Q: What does r²SCAN give for Na3VOS3 in Cmc21?
A: The density is 2.29 g/cm³, the energy above competing phases is -26 meV/atom and the cohesive energy is 4.02 eV/atom.

Q: What does r²SCAN give for CaBN in I4/mmm?
A: The density is 2.58 g/cm³, the energy above competing phases is 94 meV/atom, the cohesive energy is 5.38 eV/atom and the states at Fermi level is 0.22 per eV per atom.

Task: estimate the vdW-DF3-opt2 result for CuSeS in P213.
Answer: density 5.50 g/cm³, energy above competing phases 28 meV/atom and states at Fermi level 0.56 per eV per atom

Q: What does vdW-DF-cx give for monoclinic sodium antimony disulfide in C2/c?
A: The density is 3.69 g/cm³ and the energy above competing phases is -56 meV/atom.
In the lab, NaSbS2 (β, NaCl type, high-temperature modification, Fm-3m) shows a density of 3.6 g/cm³ (X-ray density).

Task: estimate the r²SCAN result for Ba3ZnAl2Si3 in P-62m.
Answer: density 4.12 g/cm³, energy above competing phases -8 meV/atom, cohesive energy 3.67 eV/atom and states at Fermi level 0.42 per eV per atom

Task: estimate the r²SCAN result for K2Ag2IrO4 in C2/m.
Answer: density 5.03 g/cm³, energy above competing phases 135 meV/atom and cohesive energy 3.75 eV/atom

Task: estimate the r²SCAN result for Na2TeO3 (disodium tellurite) in Cm.
Answer: density 4.13 g/cm³, energy above competing phases 56 meV/atom and cohesive energy 3.73 eV/atom

Q: What does r²SCAN give for C14 HfAl2 in P63/mmc?
A: The density is 7.53 g/cm³, the energy above competing phases is -50 meV/atom, the cohesive energy is 5.03 eV/atom and the states at Fermi level is 0.28 per eV per atom.
When it is measured, the density is 7.532 g/cm³ (X-ray).

Task: estimate the PBE result for CsAg in Pm-3m.
Answer: density 4.29 g/cm³, cohesive energy 1.56 eV/atom and states at Fermi level 0.04 per eV per atom

Q: What does r²SCAN give for Gd2CuSb2 in P63/mmc?
A: The density is 8.10 g/cm³, the energy above competing phases is 64 meV/atom, the cohesive energy is 4.42 eV/atom and the states at Fermi level is 0.40 per eV per atom.

Q: What does r²SCAN give for CaWO4 in I41/a?
A: The density is 6.14 g/cm³, the energy above competing phases is -135 meV/atom and the cohesive energy is 6.44 eV/atom.
In the lab, CaWO4 (I41/a) shows a density of 6.06 g/cm³ (phosphor).

Q: What does r²SCAN give for NiCoO4 in P2/m?
A: The density is 4.93 g/cm³, the energy above competing phases is 59 meV/atom and the cohesive energy is 4.40 eV/atom.